First-principles data

We ran r2SCAN on Cr₂Al (space group I4/mmm) and found that its σ_abs/V for a small spherical nanoparticle in water at λ = 400–700 nm is 9.5 μm²/μm³ and its σ_abs/V for a small spherical nanoparticle in water at λ = 700–1350 nm is 2.9 μm²/μm³. We ran r2SCAN on Sc₄GaCBi (space group Cmcm) and found that its σ_abs/V for a small spherical nanoparticle in water at λ = 400–700 nm is 14 μm²/μm³ and its σ_abs/V for a small spherical nanoparticle in water at λ = 700–1350 nm is 4.6 μm²/μm³. We ran r2SCAN on Pd2PtBi2 (space group R-3m) and found that its σ_abs/V for a small spherical nanoparticle in water at λ = 400–700 nm is 17 μm²/μm³ and its σ_abs/V for a small spherical nanoparticle in water at λ = 700–1350 nm is 4.0 μm²/μm³. We ran r2SCAN on La₃Pd₄Ga₄ (space group Immm) and found that its σ_abs/V for a small spherical nanoparticle in water at λ = 400–700 nm is 17 μm²/μm³ and its σ_abs/V for a small spherical nanoparticle in water at λ = 700–1350 nm is 5.1 μm²/μm³. When Mn₅Sb (space group Cmmm) is calculated with r2SCAN, the σ_abs/V for a small spherical nanoparticle in water at λ = 400–700 nm is 15 μm²/μm³ and the σ_abs/V for a small spherical nanoparticle in water at λ = 700–1350 nm is 6.3 μm²/μm³. When TaWSe₄ (space group P-6m2) is calculated with r²SCAN+rVV10, the σ_abs/V for a small spherical nanoparticle in water at λ = 400–700 nm is 4.9 μm²/μm³ and the σ_abs/V for a small spherical nanoparticle in water at λ = 700–1350 nm is 2.2 μm²/μm³. We ran r²SCAN+rVV10 on rocksalt CeSb and found that its σ_abs/V for a small spherical nanoparticle in water at λ = 400–700 nm is 12 μm²/μm³ and its σ_abs/V for a small spherical nanoparticle in water at λ = 700–1350 nm is 4.0 μm²/μm³. When LaGaSi₂ (space group P-3m1) is calculated with r2SCAN, the σ_abs/V for a small spherical nanoparticle in water at λ = 400–700 nm is 12 μm²/μm³ and the σ_abs/V for a small spherical nanoparticle in water at λ = 700–1350 nm is 5.4 μm²/μm³. We ran r²SCAN+U on Ce₂PuO₄Te (space group P4/mmm) and found that its σ_abs/V for a small spherical nanoparticle in water at λ = 400–700 nm is 4.9 μm²/μm³ and its σ_abs/V for a small spherical nanoparticle in water at λ = 700–1350 nm is 0.64 μm²/μm³. We ran r2SCAN on Pt₂Cu₃Ga₈ (space group Cmmm) and found that its σ_abs/V for a small spherical nanoparticle in water at λ = 400–700 nm is 13 μm²/μm³ and its σ_abs/V for a small spherical nanoparticle in water at λ = 700–1350 nm is 3.9 μm²/μm³. We ran r2SCAN on Sm₃Cu₄Ge₄ (space group Immm) and found that its σ_abs/V for a small spherical nanoparticle in water at λ = 400–700 nm is 12 μm²/μm³ and its σ_abs/V for a small spherical nanoparticle in water at λ = 700–1350 nm is 4.9 μm²/μm³. When HfCoNiAl (space group F-43m) is calculated with r2SCAN, the σ_abs/V for a small spherical nanoparticle in water at λ = 400–700 nm is 14 μm²/μm³ and the σ_abs/V for a small spherical nanoparticle in water at λ = 700–1350 nm is 3.7 μm²/μm³.